compound, symmetry, theory, result
Rh3CuAl2, "P4/mmm, No. 123", r²SCAN, unit cell volume 78.18 Å³; number of formula units Z 1
LiCuIn4, I4/mcm, r²SCAN, unit cell volume (24 atoms) 501.6 Å³; volume per atom 20.90 Å³
Li12Nb4O15(O2), "Cm, No. 8", HSE, unit cell volume 613.1 Å³; number of formula units Z 2; volume per atom 9.290 Å³
EuCuGa2, "Cmcm, No. 63", HSE, unit cell volume (16 atoms) 331.0 Å³